PbMgC2O6 (space group R-3), on the lattice of BaMgC2O6
functional: HSE06
mean nearest-neighbor separation: 1.504 Å
average Pb-site bond length (6 nearest neighbors): 2.651 Å

hexagonal Hf₆PtAl₂ (space group P-62m), +1.6% uniaxial strain along [1-100], other dimensions held
functional: r²SCAN
mean nearest-neighbor separation: 2.835 Å
shortest Al–X distance (X in the first shell): 2.941 Å
longest Al bond length in the first coordination shell: 2.971 Å

SrCu2O2 (space group I41/amd), on the lattice of BaCu2O2
functional: PBEsol
mean nearest-neighbor separation: 1.992 Å
average Sr-site bond length (6 nearest neighbors): 2.739 Å

triclinic SnSeTe (space group P1), on the lattice of GeSeTe
functional: r²SCAN+D3(BJ)
mean nearest-neighbor separation: 2.597 Å
average Sn-site bond length (4 nearest neighbors): 2.642 Å

trigonal PdNi(11-20) surface (space group P3m1), 4.0 Å film
functional: PBEsol
mean nearest-neighbor separation: 2.401 Å
vertical distance between the film's topmost and bottommost nuclei: 2.684 Å
minimum distance between any two atoms: 2.213 Å

monoclinic Sr₂Ga₂Al(010) surface (space group C2/m), 6.9 Å film
functional: PBEsol
mean nearest-neighbor separation: 2.852 Å
vertical distance between the film's topmost and bottommost nuclei: 5.118 Å
minimum distance between any two atoms: 2.504 Å

tetragonal Au₂Cu₂SnSb(100) surface (space group I4mm), 6.2 Å film
functional: r²SCAN
mean nearest-neighbor separation: 2.638 Å
vertical distance between the film's topmost and bottommost nuclei: 4.466 Å
minimum distance between any two atoms: 2.579 Å

hexagonal Sr₃PtIn₃Sn₂ (space group P-62m), +1% uniaxial strain along [0001], other dimensions held
functional: r²SCAN
mean nearest-neighbor separation: 3.067 Å
shortest Pt–X distance (X in the first shell): 2.986 Å
longest Pt bond length in the first coordination shell: 3.155 Å

rhombohedral YZn₂Al (space group R-3m), on the lattice of YPd2Al
functional: r²SCAN
mean nearest-neighbor separation: 2.716 Å
average Zn-site bond length (10 nearest neighbors): 2.857 Å

zinc telluride, +1.5% shear strain between [001] and [110]
functional: r²SCAN
mean nearest-neighbor separation: 2.640 Å
shortest Zn–X distance (X in the first shell): 2.640 Å
longest Zn bond length in the first coordination shell: 2.653 Å

tetragonal dinickel boride (space group I4/mcm), +6.75% shear strain between [001] and [100]
functional: r²SCAN
mean nearest-neighbor separation: 2.061 Å
shortest B–X distance (X in the first shell): 2.061 Å
longest B bond length in the first coordination shell: 2.164 Å

tetragonal sodium hydroselenide (space group P4/nmm), on the lattice of NaHS
functional: HSE06+D3
mean nearest-neighbor separation: 1.927 Å
average distance from the Se site to the atoms in its nearest-neighbour shell: 1.461 Å

tetragonal Fe₂CoNiPd₄P₄ (space group I-42m), +6.75% shear strain between [100] and [001]
functional: r²SCAN
mean nearest-neighbor separation: 2.221 Å
shortest Co–X distance (X in the first shell): 2.157 Å
longest Co bond length in the first coordination shell: 2.174 Å

hexagonal Nb₂CoAl₃(10-10) surface (space group P6₃/mmc), 8.9 Å film
functional: r²SCAN
mean nearest-neighbor separation: 2.559 Å
vertical distance between the film's topmost and bottommost nuclei: 7.476 Å
minimum distance between any two atoms: 2.403 Å

rhombohedral BaSrSbI(11-20) surface (space group R3m), 7.3 Å film
functional: HSE06
mean nearest-neighbor separation: 3.276 Å
vertical distance between the film's topmost and bottommost nuclei: 5.054 Å
minimum distance between any two atoms: 3.157 Å

monoclinic CoCrRhSe₄ (space group Cm), on the lattice of CoTiRhSe4
functional: r²SCAN
mean nearest-neighbor separation: 2.477 Å
average Cr-site bond length (9 nearest neighbors): 2.761 Å

monoclinic CaScAuTe₃(100) surface (space group P2₁/m), 7.8 Å film
functional: PBEsol
mean nearest-neighbor separation: 2.771 Å
vertical distance between the film's topmost and bottommost nuclei: 7.527 Å
minimum distance between any two atoms: 2.701 Å

zeta′-Au₅Sn, +1.5% shear strain between [0001] and [1-100]
functional: r²SCAN
mean nearest-neighbor separation: 2.924 Å
shortest Sn–X distance (X in the first shell): 2.954 Å
longest Sn bond length in the first coordination shell: 2.991 Å

hexagonal Mg₂CoAl (space group P6₃/mmc), on the lattice of Mg2PtAl
functional: r²SCAN
mean nearest-neighbor separation: 2.679 Å
average Co-site bond length (11 nearest neighbors): 2.789 Å

rhombohedral Sc₂PC (space group R-3m), on the lattice of Sc2PO
functional: r²SCAN
mean nearest-neighbor separation: 2.393 Å
average C-site bond length (6 nearest neighbors): 2.333 Å

orthorhombic HfZrCdC (space group Amm2), +2.25% shear strain between [100] and [010]
functional: r²SCAN
mean nearest-neighbor separation: 2.396 Å
shortest Zr–X distance (X in the first shell): 2.243 Å
longest Zr bond length in the first coordination shell: 2.331 Å

Pd5Ag4 (space group I4/mmm), (100) surface, 12.6 Å film
functional: r²SCAN
mean nearest-neighbor separation: 2.768 Å
vertical distance between the film's topmost and bottommost nuclei: 11.39 Å
minimum distance between any two atoms: 2.729 Å

triclinic LaAsS₂ (space group P1), on the lattice of ScAsS2
functional: PBEsol
mean nearest-neighbor separation: 2.518 Å
average La-site bond length (6 nearest neighbors): 2.857 Å

MgHgSn2P4 (space group I-4), +1.6% uniaxial strain along [001], other dimensions held
functional: HSE06
mean nearest-neighbor separation: 2.539 Å
shortest Hg–X distance (X in the first shell): 2.586 Å
longest Hg bond length in the first coordination shell: 2.586 Å

A15 Nb₃Si, +1% uniaxial strain along [110], other dimensions held
functional: r²SCAN
mean nearest-neighbor separation: 2.628 Å
shortest Si–X distance (X in the first shell): 2.855 Å
longest Si bond length in the first coordination shell: 2.868 Å

tetragonal FePt₂Ga(100) surface (space group I4/mmm), 7.8 Å film
functional: PBEsol
mean nearest-neighbor separation: 2.626 Å
vertical distance between the film's topmost and bottommost nuclei: 6.223 Å
minimum distance between any two atoms: 2.584 Å

tetragonal NbFe₂Ni₅ (space group I4/mmm), on the lattice of CrFe2Ni5
functional: PBEsol
mean nearest-neighbor separation: 2.462 Å
average Nb-site bond length (12 nearest neighbors): 2.477 Å

orthorhombic LaBi₂Sb₂(100) surface (space group Cmcm), 4.5 Å film
functional: PBEsol
mean nearest-neighbor separation: 3.032 Å
vertical distance between the film's topmost and bottommost nuclei: 2.605 Å
minimum distance between any two atoms: 2.980 Å

Mn4HgSTe4 (space group R3m), on the lattice of Mg4HgSTe4
functional: HSE06
mean nearest-neighbor separation: 2.696 Å
average Mn-site bond length (4 nearest neighbors): 2.728 Å

Sn2S3Te (space group C2/m), sheet, 2 layers
functional: HSE06+D3
mean nearest-neighbor separation: 2.619 Å
separation of the outermost nuclei along the surface normal: 10.14 Å
mean interlayer distance: 6.429 Å

monoclinic La₃AgO₆ (space group P2/m), on the lattice of La3CuO6
functional: r²SCAN
mean nearest-neighbor separation: 2.157 Å
average Ag-site bond length (4 nearest neighbors): 1.980 Å

Au2Cu8Si, (100) film, about 13 Å thick (on the ordered crystal's own axes), with Pt for the outermost Au
functional: PBEsol
mean nearest-neighbor separation: 2.462 Å
separation of the outermost nuclei along the surface normal: 11.55 Å
d_NN between a substituted site and the rest of the film: 2.479 Å